{"compound": "cubic SnAuSb", "space_group": "P213", "system": "+3% biaxial strain in (001), no Poisson relaxation", "method": "HSE06 hybrid DFT", "near-Fermi-level density of states (DOS, window half-width ≈ 0.4 eV) [states/eV per atom]": 0.343}